{"compound": "Zr2LaNaO6", "space_group": "Amm2", "method": "r²SCAN", "cell volume (Z = 2) [Å³]": 281.4}
{"compound": "Y3NiTe", "space_group": "P21/m", "method": "MACE-MPA-0 (machine-learned potential)", "cell volume [Å³]": 261.6, "number of atoms in the cell": 10}
{"compound": "Au2GaAlO4", "space_group": "Pmma", "method": "r²SCAN", "cell volume [Å³]": 185.3, "number of formula units Z": 2}
{"compound": "SnAu2Ba2", "space_group": "C2/m", "method": "HSE06", "cell volume [Å³]": 306.1, "number of atoms in the cell": 10, "volume per atom [Å³]": 30.61}